Computed values

Formula & Symmetry & Method & Result \\
\hline
Pd2Se3 & Cmcm & rVV10 & unit cell volume (Z = 4) 469.3 Å³ \\
W2VGe3Si3 & I4mm & DFT (r2SCAN) & unit cell volume (18 atoms) 251.9 Å³; volume per atom 14.00 Å³ \\
SnAlIn & Imm2 & DFT (r2SCAN) & unit cell volume (Z = 2) 142.9 Å³ \\
Al2CuNi3 & P4/mmm & hybrid DFT (HSE06) & unit cell volume 69.10 Å³; number of formula units Z 1 \\
Ga2TeSe & P4mm & DFT (PBEsol) & unit cell volume 91.33 Å³; number of formula units Z 1 \\
Fe22Zn7O40 & Cm & r2SCAN+U & unit cell volume 1506 Å³; number of atoms in the cell 138 \\
AlInPd2 & P4/mmm & PET-OMat-S (machine-learned potential) & unit cell volume (4 atoms) 65.38 Å³; volume per atom 16.35 Å³ \\
Nb3HfSi4 & Pmm2 & PET-OMAD-S (machine-learned potential) & unit cell volume 129.0 Å³; number of atoms in the cell 8 \\
C9H9Cl2NO & P-1 & r2SCAN+rVV10 & unit cell volume (Z = 2) 472.6 Å³ \\
RuNiNb6 & Pm-3 & DFT (r2SCAN) & unit cell volume (Z = 1) 133.4 Å³; volume per atom 16.67 Å³ \\
GeTe2 & P-3m1 & hybrid DFT (HSE06) & unit cell volume (Z = 1) 80.95 Å³ \\
CdPbSTe & R3m & DFT (PBEsol) & unit cell volume (hexagonal axes) 810.7 Å³; number of formula units Z 6; volume per atom 33.78 Å³ \\
Pb2GeSSe2 & Imm2 & HISS & unit cell volume (Z = 2) 317.5 Å³ \\
Al5CuCo & Cm & DFT (PBE) & unit cell volume (Z = 2) 200.6 Å³; volume per atom 14.33 Å³ \\
bismuth indate & Pnma & r2SCANh & unit cell volume (Z = 4) 272.2 Å³; volume per atom 13.61 Å³ \\
SiSn & P63mc & DFT (LDA) & unit cell volume 103.4 Å³; number of formula units Z 2 \\